First-principles data

## Sr3(BO3)As (P63/mmc), (10-13) surface, ending in half a plane of As over SrO3
r²SCAN results
outer atoms move out from slab middle (As): -0.27 Å